Q: What does r2SCAN+rVV10 give for AgI2Cl4 (Imm2, orthorhombic)?
A: The total spin moment M_spin with spin–orbit coupling (SOC) is 0.17 μB per formula unit.

Task: estimate the DFT-r2SCAN result for Hf4C2Se (R-3m, rhombohedral).
Answer: total spin moment M_spin with spin–orbit coupling (SOC) 0.32 μB per formula unit

Task: estimate the r2SCAN+rVV10 result for Ba7SbSe5 (Cmcm, orthorhombic).
Answer: total spin moment M_spin with spin–orbit coupling (SOC) 0.95 μB per formula unit

Q: What does DFT-r2SCAN give for Ti3Ni3Pt2 (Pmmm, orthorhombic)?
A: The total spin moment M_spin with spin–orbit coupling (SOC) is 1.67 μB per formula unit.